Computed values

When CeCoCr2O8 (Cm, monoclinic) is calculated with r2SCAN+U, the energy separation to the next valence band of the same spin is 1.76 eV and the separation of the valence-band edges of the two spin channels is 0.16 eV.